Calculated properties

MACE-MPA-0 (machine-learned potential) run on Co1 Fe1 Ga1 Rh1 (Pmmm, no. 47) finished: volume of the unit cell = 52.08 Å³, number of atoms in the cell = 4
r2SCAN meta-GGA run on LaNiCuSi2 (I-4m2) finished: cell volume V (10 atoms) = 166.1 Å³
r2SCAN meta-GGA run on Cd1 Ge1 Li2 S4 (Pmn2₁, no. 31) finished: unit cell volume = 341.3 Å³, number of atoms in the cell = 16
MACE-MPA-0 (machine-learned potential) run on IrSi (P213) finished: conventional cell volume (Z = 4) = 105.5 Å³
r2SCAN+rVV10 run on CsInSe2 (I-4m2) finished: unit cell volume = 259.4 Å³, number of formula units Z = 2, volume per atom = 32.42 Å³
PET-OMAD-S (machine-learned potential) run on C1 Ge6 Si5 (Pm, no. 6) finished: unit cell volume (12 atoms) = 233.7 Å³
SevenNet-0 (machine-learned potential) run on O8 Sc1 Ta2 Y1 (P2, no. 3) finished: volume of the unit cell = 151.4 Å³, number of atoms in the cell = 12
r2SCAN meta-GGA run on Ga1 La2 Se1 (R3̄m, no. 166) finished: unit cell volume (hexagonal axes) = 360.8 Å³, number of formula units Z = 3, volume per atom = 30.07 Å³
DFT (PBEsol) run on ZnIrF6 (R-3) finished: volume of the unit cell (hexagonal axes, 24 atoms) = 298.0 Å³
r2SCAN meta-GGA run on Ag1 La1 Se2 (P2/m, no. 10) finished: unit-cell volume = 231.5 Å³, number of formula units Z = 2
r2SCAN meta-GGA run on Co3 Ni4 W1 (I4/mmm, no. 139) finished: unit cell volume (16 atoms) = 178.9 Å³, volume per atom = 11.18 Å³
r2SCAN meta-GGA run on N4 Pb3 Si1 Ti8 (R3̄m, no. 166) finished: cell volume V (hexagonal axes) = 703.4 Å³, number of formula units Z = 3